DFT results

Crystal & Space group & Theory & Result \\
\hline
Ge$_{2}$C$_{3}$ & R3m & rev-vdW-DF2 & unit cell volume (hexagonal axes, Z = 6) 340.9 Å³; volume per atom 11.36 Å³ \\
CuAu-I ordered In$_{0.5}$Ga$_{0.5}$As & P-4m2 & PBEsol+D3(BJ) & volume of the conventional unit cell 98.93 Å³; number of atoms in the cell 4; volume per atom 24.73 Å³ \\
BeSnF$_{4}$ & P2$_{1}$ & DFT-r2SCAN & unit cell volume (Z = 2) 173.2 Å³ \\
ordered inverse spinel magnesium indium oxide & P4$_{1}$22 & DFT-r2SCAN & volume of the conventional unit cell (28 atoms) 350.0 Å³ \\